Simulation summary

## V2MnCdO6 (space group No. 7)
PBE+U results
volume of the conventional unit cell: 217.2 Å³
number of atoms in the cell: 20
volume per atom: 10.86 Å³

## CsY2TlSe4 (space group P-6m2)
DFT-PBEsol results
volume of the conventional unit cell (8 atoms): 235.6 Å³
volume per atom: 29.45 Å³

## Ga7As4Sb3 (space group R3)
DFT-PBEsol results
volume of the conventional unit cell (hexagonal axes): 1051 Å³
number of atoms in the cell: 42
volume per atom: 25.02 Å³

## orthorhombic perovskite calcium titanate
r2SCAN+U results
volume of the conventional unit cell (20 atoms): 223.4 Å³

## cubic PZO
DFT-PBEsol results
volume of the conventional unit cell (Z = 1): 70.68 Å³

## Al4AuBa3 (space group No. 59)
DFT-r2SCAN results
volume of the conventional unit cell: 509.8 Å³
number of atoms in the cell: 16

## PdZrSi (space group No. 62)
DFT-r2SCAN results
volume of the conventional unit cell: 196.9 Å³
number of atoms in the cell: 12

## Pd2PrO4 (space group No. 88)
DFT-r2SCAN results
volume of the conventional unit cell (Z = 4): 356.7 Å³

## Cu3Rh2 (space group No. 166)
DFT-PBEsol results
volume of the conventional unit cell (hexagonal axes): 197.6 Å³
number of atoms in the cell: 15

## bcc niobium
optB88-vdW results
volume of the conventional unit cell (2 atoms): 36.11 Å³

## In2CdSiO6 (space group No. 123)
MACE-MPA-0 (machine-learned potential) results
volume of the conventional unit cell: 122.6 Å³
number of formula units Z: 1

## Ag2Ru (space group No. 225)
DFT-PBE results
volume of the conventional unit cell: 241.1 Å³
number of atoms in the cell: 12

## Ti5MgCs2O12 (space group No. 5)
r2SCAN+rVV10 results
volume of the conventional unit cell (Z = 2): 572.8 Å³
volume per atom: 14.32 Å³

## Bi2O2Se (bismuth oxyselenide) (space group No. 139)
GAM results
volume of the conventional unit cell: 201.7 Å³
number of formula units Z: 2

## Ca4O3F2 (space group No. 12)
DFT-r2SCAN results
volume of the conventional unit cell: 274.9 Å³
number of atoms in the cell: 18

## Al12Ag13LaO26 (space group No. 148)
DFT-r2SCAN results
volume of the conventional unit cell (hexagonal axes, 156 atoms): 1796 Å³

## HfTaSi4 (space group P21/m)
PET-MAD-S 1.6 (machine-learned potential) results
volume of the conventional unit cell (12 atoms): 183.9 Å³

## Fe3O2F4 (space group No. 12)
r2SCAN+U results
volume of the conventional unit cell: 409.0 Å³
number of formula units Z: 4

## alpha-rubidium telluride
DFT-PBEsol results
volume of the conventional unit cell (12 atoms): 536.3 Å³

## ordered MgAs0.5P1.5 (space group No. 5)
DFT-PBEsol results
volume of the conventional unit cell: 260.7 Å³
number of atoms in the cell: 12

## cinnabar-type mercury selenide (space group No. 154)
PBE+D3(BJ) results
volume of the conventional unit cell: 155.0 Å³
number of atoms in the cell: 6

## BaNiS3 (space group P63/mmc)
DFT-HSE06 results
volume of the conventional unit cell (Z = 2): 216.8 Å³

## Sn2Cd3Se2Te3 (space group No. 12)
DFT-HSE06 results
volume of the conventional unit cell (Z = 2): 558.4 Å³

## Bi4In2CuAg (space group No. 156)
DFT-PBEsol results
volume of the conventional unit cell (8 atoms): 213.7 Å³